First-principles data

According to r2SCAN, indium aluminum oxide (InAlO$_{3}$) (R$\bar{3}$c) has a volume of the unit cell (hexagonal axes, 30 atoms) of 297.4 Å³ and a volume per atom of 9.915 Å³.
According to r2SCAN, Ge2 Ni4 Si2 Zr3 (Immm) has a volume of the unit cell of 319.6 Å³ and a number of formula units Z of 2.
According to PET-MAD-S 1.6 (machine-learned potential), yttrium zinc gallium carbide (Y$_{6}$ZnGaC$_{2}$) (Fm$\bar{3}$m) has a volume of the unit cell (Z = 4) of 918.8 Å³.
At the PBEsol level, Cd5SSe4 (I4/m) shows a volume of the unit cell of 433.5 Å³ and a number of formula units Z of 2.
At the r2SCAN level, scandium gallium oxide (ScGa$_{3}$O$_{6}$) (P2$_{1}$/m) shows a volume of the unit cell (Z = 2) of 222.2 Å³.
At the r2SCAN level, As1 La4 P3 Zn4 (Imm2) shows a volume of the unit cell (24 atoms) of 511.7 Å³.
According to PET-MAD-S 1.6 (machine-learned potential), CsCl-type CsBr (Pm$\bar{3}$m) has a volume of the unit cell (Z = 1) of 80.87 Å³ and a volume per atom of 40.44 Å³.
According to MACE-MPA-0 (machine-learned potential), hafnium cobalt platinum silicide (Hf$_{2}$CoPt$_{3}$Si$_{4}$) (C222) has a volume of the unit cell of 302.6 Å³ and a number of atoms in the cell of 20.
At the r2SCAN level, lead tantalum oxide (Pb$_{3}$Ta$_{4}$O$_{13}$) (R3m) shows a volume of the unit cell (hexagonal axes, Z = 3) of 889.2 Å³.
At the PET-OMAD-S (machine-learned potential) level, hafnium zirconium oxide (Hf$_{3}$ZrO$_{8}$) (I$\bar{4}$2m) shows a volume of the unit cell of 262.1 Å³ and a number of formula units Z of 2.
At the optB88-vdW level, B1 In2 O12 P3 (P6$_{3}$/m) shows a volume of the unit cell (Z = 2) of 456.8 Å³ and a volume per atom of 12.69 Å³.
At the Stillinger-Weber (force field) level, mercury zinc sulfide (HgZn$_{5}$S$_{6}$) (P3m1) shows a volume of the unit cell (12 atoms) of 247.5 Å³ and a volume per atom of 20.62 Å³.
At the PET-OMAD-S (machine-learned potential) level, Al2 As4 B1 Ga1 (P3m1) shows a volume of the unit cell of 164.1 Å³ and a number of formula units Z of 1.
According to r2SCAN+rVV10, rubidium erbium telluride (RbErTe$_{2}$) (R$\bar{3}$m) has a volume of the unit cell (hexagonal axes) of 432.5 Å³, a number of atoms in the cell of 12 and a volume per atom of 36.04 Å³.
At the AM05 level, Al4 B1 Ga1 N6 (P3m1) shows a volume of the unit cell of 118.6 Å³ and a number of formula units Z of 1.
According to PBEsol, calcium yttrium telluride (CaY$_{2}$Te$_{3}$) (Immm) has a volume of the unit cell of 345.1 Å³ and a number of atoms in the cell of 12.
According to PBEsol, rock-salt CsF has a volume of the unit cell of 210.0 Å³ and a number of formula units Z of 4.
According to MACE-MPA-0 (machine-learned potential), intermetallic Mn$_{3}$Zn$_{2}$Al (P4/mmm) has a volume of the unit cell (6 atoms) of 80.73 Å³.
According to r2SCAN, Cu2RuO5 (Cc) has a volume of the unit cell (32 atoms) of 327.4 Å³.
According to HSEsol, magnesium cadmium beryllium telluride (Mg$_{4}$Cd$_{11}$BeTe$_{16}$) (I$\bar{4}$2m) has a volume of the unit cell (64 atoms) of 2109 Å³ and a volume per atom of 32.96 Å³.
According to PBEsol, Mg12 S10 Se1 Te1 (C2) has a volume of the unit cell (Z = 2) of 1133 Å³ and a volume per atom of 23.61 Å³.
At the PBE+D3 level, elpasolite (K$_{2}$NaAlF$_{6}$) shows a volume of the unit cell (Z = 4) of 560.7 Å³.
At the r2SCAN+U level, GeVO4 (I41md) shows a volume of the unit cell (24 atoms) of 229.4 Å³.
According to r2SCAN+rVV10, magnesium mercury oxide (MgHgO$_{2}$) (R$\bar{3}$m) has a volume of the unit cell (hexagonal axes) of 157.7 Å³ and a number of formula units Z of 3.
At the PBE level, ruthenium cobalt silicide (RuCo$_{3}$Si$_{4}$) (R3) shows a volume of the unit cell (hexagonal axes, 24 atoms) of 277.6 Å³.
At the r2SCAN+rVV10 level, scandium zirconium carbide (ScZr$_{3}$C$_{3}$) (P2/m) shows a volume of the unit cell (42 atoms) of 625.8 Å³ and a volume per atom of 14.90 Å³.
At the r2SCAN+rVV10 level, lanthanum silver telluride (La$_{5}$AgTe$_{4}$) (Immm) shows a volume of the unit cell (20 atoms) of 665.0 Å³.
According to r2SCAN, Si3N4 (R3) has a volume of the unit cell (hexagonal axes, 63 atoms) of 691.7 Å³.
At the r2SCAN+U level, zinc platinum chromium oxide (ZnPtCrO$_{3}$) (P3m1) shows a volume of the unit cell (Z = 5) of 342.3 Å³.
At the PBEsol level, Mn3Co2Ge3 (P63/mcm) shows a volume of the unit cell (16 atoms) of 199.0 Å³.
According to PBE, As1 In3 P1 Sb1 (Cmc2$_{1}$) has a volume of the unit cell (24 atoms) of 614.6 Å³ and a volume per atom of 25.61 Å³.
According to PBEsol, intermetallic Ba$_{4}$Zn$_{3}$Bi$_{3}$ (Cm) has a volume of the unit cell (20 atoms) of 676.5 Å³.